DFT-PBE run on EuGa4 (I4/mmm) finished: magnetic moment = 6.87 μB/formula unit
DFT-PBEsol run on CaRh4Ge6 (I-42m) finished: magnetic moment per formula unit = 0.00 μB
r2SCAN+rVV10 run on ZnAl2Te4 (P-4m2) finished: magnetic moment = 0.00 μB/formula unit
DFT-r2SCAN run on BaZnSiO4 (P6_3, No. 173) finished: magnetic moment per formula unit = 0.00 μB
r2SCAN+U run on ZnMnO3 (Pnma) finished: net magnetic moment = 0.00 μB per formula unit
r2SCAN+U run on CoPa4O10 (I4/m, No. 87) finished: net magnetic moment = 1.00 μB per formula unit
r2SCAN+U run on Cu3Co3Te2O12 (I2_13, No. 199) (remark: the magnetic order is undecided) finished: magnetic moment = 6.0 μB/formula unit
r2SCAN+rVV10 run on BaAgO2(NO3) (C222_1, No. 20) finished: total magnetic moment = 0.00 μB/formula unit